First-principles data

| formula | symmetry | theory | result |
|---|---|---|---|
| NaK2OCl | Amm2, No. 38 | r2SCAN + spin-orbit coupling | spin splitting of the valence band 0.00 meV; spin-splitting energy ΔE (CB) 0.00 meV |
| RbSO4F | P-1, No. 2 | r2SCAN + spin-orbit coupling | spin splitting of the valence band 0.00 meV; α (VB spin splitting) 0.00 eV Å; spin-splitting energy ΔE (CB) 0.00 meV; spin-splitting parameter α of the conduction band 0.00 eV Å |
| SnCuLaS3 | Cmcm, No. 63 | r2SCAN + spin-orbit coupling | spin splitting of the valence band 0.00 meV; α (VB spin splitting) 0.00 eV Å; spin-splitting energy ΔE (CB) 0.00 meV; spin-splitting parameter α of the conduction band 0.00 eV Å |
| Sr4BiSe2I | P2/m | r2SCAN + spin-orbit coupling | spin splitting of the valence band 0.00 meV; α (VB spin splitting) 0.00 eV Å; spin-splitting energy ΔE (CB) 0.00 meV; spin-splitting parameter α of the conduction band 0.00 eV Å |